{"compound": "calcium lanthanum sulphide", "space_group": "I4̄2d, no. 122", "lab value": "CaLa2S4 (phase not stated): density = 4.53 g/cm³ (cubic)", "method": "DFT (r2SCAN)", "ρ_calc [g/cm3]": 4.49, "decomposition energy (negative if stable) [meV atom⁻¹]": 14, "crystal binding energy relative to isolated atoms [eV atom⁻¹]": 5.59}
{"compound": "BaTi2F10", "space_group": "C2/c", "method": "DFT (r2SCAN)", "electron DOS mass mde [m0]": 8.2, "effective density of states at the conduction band edge at 300 K [cm^-3]": 5.9e+20, "spacing of the two lowest CBs [eV]": 0.00, "hole effective mass [m0]": 39, "valence-band density-of-states effective mass [m0]": 40, "hole effective density of states (Nv) at 300 K [cm^-3]": 6.3e+21}
{"compound": "SnMnCs₂Se₄", "space_group": "Fddd, no. 70", "method": "r²SCAN+rVV10", "magnitude of the Mn spin magnetic moment with spin-orbit coupling [μ_B]": 4.28}
{"compound": "Cu3VO4", "space_group": "I-42m", "method": "DFT (r2SCAN)", "remark": "has imaginary modes; without LO-TO splitting", "top zone-centre optical mode [cm-1]": 694}
{"compound": "AlScLa₂O₆", "space_group": "P2₁/c, no. 14", "system": "magnesium-for-aluminum substitution", "method": "r²SCAN with HSE06 band edges", "photoluminescence linewidth at 300 K for recombination of a conduction-band electron with the defect in charge state 0 [eV]": 0.56}
{"compound": "MnMgN₂", "space_group": "I4̄, no. 82", "method": "DFT (r2SCAN)", "ρ_calc [g/cm3]": 3.85, "crystal binding energy relative to isolated atoms [eV atom⁻¹]": 4.23, "N(EF) [per eV per atom]": 0.304}
{"compound": "ZnAgCsTe₂", "space_group": "I4̄m2, no. 119", "method": "DFT (PBEsol)", "lowest zone-center optical phonon frequency (negative if imaginary) [cm-1]": -33.55}
{"compound": "CoCrSe4", "space_group": "P2/m", "method": "r²SCAN+rVV10", "slope of ln(magnetic moment) vs. ln(volume)": 0.45, "bulk modulus [GPa]": 50.4}
{"compound": "AlInCdTeSe₃", "space_group": "P1, no. 1", "method": "r²SCAN+rVV10 shifted to the HSE06 gap", "calculated absorption onset relative to the band gap [eV]": 0.13, "direct absorption edge (α = 10 μm⁻¹) [eV]": 3.01, "direct contribution to the absorption coefficient at 589 nm [per μm]": 0.00, "ideal PCE at 0.5 μm absorber thickness (direct transitions only) [%]": 16.6}
{"compound": "Fm3̄m VN(100)/P6₃/mmc BN(0001) stack", "method": "r²SCAN+rVV10", "remark": "this method failed a lab check: work of separation", "work of separation (WoS) [J/m2]": 0.46}
{"compound": "MnSiO3", "space_group": "Pbcn", "system": "(001) surface, ending in O over SiO", "method": "r²SCAN+U", "outward relaxation of surface O atoms relative to the slab center [Å]": -0.16}
{"compound": "NbLa₂O₅", "space_group": "Pnma, no. 62", "method": "hybrid DFT (HSE06)", "maximum atomic magnetic moment μ_max [μ_B]": 0.39, "μ_0M_s [T]": 0.09, "energy of the lowest non-ferromagnetic order relative to the ferromagnetic state [meV per magnetic atom]": -1}